{"compound": "LaHgSn2", "space_group": "P4/mmm, No. 123", "method": "r²SCAN", "conventional cell volume [Å³]": 108.1, "number of atoms in the cell": 4, "volume per atom [Å³]": 27.02}
{"compound": "Sr2Cu3Ga5", "space_group": "Ibam, No. 72", "method": "r²SCAN", "conventional cell volume (Z = 4) [Å³]": 764.0, "volume per atom [Å³]": 19.10}